Computed values

* La5AuSn2 [Pbam]: r²SCAN mean Bader charge (La) 1.21 e, mean Bader charge (Au) -2.15 e, mean Bader charge (Sn) -1.95 e
* Ag2Te2S [C2/m]: r2SCAN+rVV10 states at the Fermi level 0.38 per eV per atom
* Li(NH3)I [Cmc21], positive charge carriers (holes): HSE06+SOC Seebeck coefficient at 900 K (doping 1e+18 per cm³) 761 μV/K, Seebeck coefficient at 900 K (doping 1e+19 per cm³) 562 μV/K, Seebeck coefficient at 900 K (doping 1e+20 per cm³) 365 μV/K, Seebeck coefficient at 900 K (doping 1e+21 per cm³) 178 μV/K
* defect chalcopyrite ZnGa2Te4 [I-4], V_Te center: DD-RSH-CAM transition level above valence band (+2/0) 0.46 eV, transition level below conduction band (+2/0) 1.51 eV, transition level above valence band (0/-1) 1.56 eV, transition level below conduction band (0/-1) 0.41 eV, transition level above valence band (-1/-2) 1.57 eV, transition level below conduction band (-1/-2) 0.40 eV
* Sc6PtP2S3 [C2/m]: r²SCAN states at Fermi level with spin-orbit coupling 0.50 per eV per atom, cohesive energy with spin-orbit coupling 5.55 eV/atom
* CoPS [Pca21]: r²SCAN distance to the next valence band 0.07 eV
* Zr4PdAu [Cmmm]: optPBE-vdW volume 20.9 Å³/atom
* Zn4P6N12Se [I-43m], (100) surface, ending in 4 N over 2 Zn, from the bulk band edges: r²SCAN surface ionization energy 7.23 eV
* Y2GeTaN5 [Cmc21]: r2SCAN+SOC valence spin splitting 4 meV, valence spin splitting coefficient α 0.10 eV Å, conduction spin splitting 0.00 meV
* 1L SnS2 contacted by ZrSiSe: r2SCAN+rVV10 unrelaxed work of separation 0.249 J/m², spacing 3.34 Å, work function of the contact 4.91 eV, change of vacuum level on adding the sheet 0.330 eV
* MgTi4N5 [Immm]: r²SCAN ratio of the second-greatest to the greatest of the three principal plasma energies 0.82, share of sunlight that a flat surface absorbs 43 %, transmittance of daylight through a film 10 nm thick 73 %, plasmonic quality −ε1/ε2 at 633 nm 0.86, reflectance at 633 nm 49 %, contrast of the reflectance between polarisations at 633 nm 24 points
* CuMg4O5 [C2/m], calculated at 600 K: r²SCAN frequency below which heat is carried (50%) 89 cm-1, frequency below which heat is carried (90%) 359 cm-1
* LaAg3Au [I4mm]: r²SCAN states at the Fermi level per eV per atom of its element (La 5d) 0.88, states at the Fermi level per eV per atom of its element (La 4f) 0.099, states at the Fermi level per eV per atom of its element (Ag 4d) 0.041, states at the Fermi level per eV per atom of its element (Au 5d) 0.055
* SrCa2Ag2Zn [C2/m]: GGA-PBEsol energy of formation -0.22 eV/atom
* InGaP2 (100) [zincblende (110)]/InGaO3 (11-20): r2SCAN+rVV10 work of separation 1.16 J/m², shortest distance across 2.05 Å, interface dipole 0.773 eV
* NbSiAs [P4/nmm], positive charge carriers (holes): HSE06+SOC highest power factor over relaxation time (300 K) 2.2 ×10¹⁰ W/(m K² s), highest power factor over relaxation time (600 K) 2.2 ×10¹⁰ W/(m K² s), highest power factor over relaxation time (900 K) 1.2 ×10¹⁰ W/(m K² s)
* Au2SnBi [Pmmn], (1 0 0) facet, film 11.0 angstroms in thickness: HISS+SOC work function 4.45 eV
* SrMgZn2Si2 [P-3m1]: GGA-PBEsol density of states within about 0.2 eV of the Fermi level 0.216 states/eV per atom, shear modulus (Hill average) 33.34 GPa, Young's modulus (Hill average) 84.21 GPa, elastic constant C11 139.7 GPa, elastic constant C12 46.95 GPa, elastic constant C13 39.70 GPa
* Ca2CrO4 [Pna21]: r2SCAN+U shifted to the HSE06 gap refractive index at long wavelengths 1.95, electronic permittivity 3.82, refractive index at 589 nm 2.00, birefringence at long wavelengths 0.024, birefringence at 589 nm 0.025, Abbe number 27
* NaAg(BF4)2 [R-3]: r²SCAN energy above hull 22 meV/atom, cohesive energy 4.77 eV/atom, density 3.69 g/cm³
* Bi2CdF12 [P-1]: r2SCAN+rVV10 energy above hull 0.0 meV/atom, cohesive energy 3.26 eV/atom, density 5.87 g/cm³, formation energy with spin-orbit coupling -2.055 eV/atom
* Ti2MoRh [P4/mmm]: r²SCAN interband ε2 (3 eV) 19, interband ε2 (5 eV) 12
* Ag3F4 [P63/m]: r²SCAN resistivity times mean free path along worst axis 646 ×10⁻¹⁶ Ω m², spin polarisation of current -100 %
* Mg2TeS [R3m], calculated at 300 K: r2SCAN+rVV10 lattice thermal conductivity within one 100 nm grain (a) 8.0 W/(m K), lattice thermal conductivity within one 100 nm grain (b) 8.0 W/(m K), lattice thermal conductivity within one 100 nm grain (c) 4.1 W/(m K)
* CrNi2Pt [P4/mmm]: r²SCAN log moment slope with log volume 1.71, hydrostatic bulk modulus 200 GPa
* Li4SrPt [Pmma]: r²SCAN energy of formation -0.30 eV/atom
* BaGaAlO4 [C2]: an estimate of Ce³⁺'s light (r2SCAN+U ΔSCF and a learned potential's force constants, scaled to measurement) (remark: in a strongly distorted host) estimated energy of Ce³⁺'s 5d-4f emission 3.52 eV
* rutile SnO2 [P42/mnm], Ca on Sn's site: HSE transition level above valence band (+1/0) 0.29 eV, transition level below conduction band (+1/0) 2.55 eV, transition level above valence band (0/-1) 0.88 eV, transition level below conduction band (0/-1) 1.96 eV, transition level above valence band (-1/-2) 1.15 eV, transition level below conduction band (-1/-2) 1.69 eV
* Sr3GaP3 [Cmce], conduction-band electrons: r2SCAN+SOC (remark: The undoped crystal's own electrons and holes change the coefficient by 10 μV/K or more up to 10¹⁸ per cm³ at 900 K, and the second set's often at heavier doping and lower temperature too. Those values hang on the gap, and on giving electrons and holes the same relaxation time. r2SCAN usually makes a gap too narrow. HSE06 gives these bands a gap of 1.37 eV) highest power factor over relaxation time (with a coefficient of at least 100 microvolt per K, 300 K) 2.9 ×10¹⁰ W/(m K² s), highest power factor over relaxation time (with a coefficient of at least 100 microvolt per K, 600 K) 9.1 ×10¹⁰ W/(m K² s)
* Rh2SbTe6 [P21]: r2SCAN+rVV10 density 7.83 g/cm³, energy above competing phases 43 meV/atom, cohesive energy 3.60 eV/atom
* LaOI [P4/nmm]: r2SCAN+rVV10 bulk over shear modulus 1.39, longitudinal sound speed 3.27 km/s, transverse sound speed 1.98 km/s, mean sound speed 2.19 km/s, Debye temperature 219 K, minimum lattice thermal conductivity 0.46 W/(m K)
* bixbyite In2O3, interstitial W diffusion, 6+ charge state: RPA+ on HSE06's orbitals (remark: r2SCAN's barrier changed by -1.14 eV from the smaller supercell to the larger, so it may not be converged in the cell's size; In r2SCAN a form with the displaced host atom further from the guest, or the host further rearranged, lies up to 1.2 eV below the lowest compact form; r2SCAN's value in the smaller cell, where this and the later corrections are taken, differs from the larger cell's by 1.14 eV; this method missed its lab check) migration barrier (in all three dimensions) 1.97 eV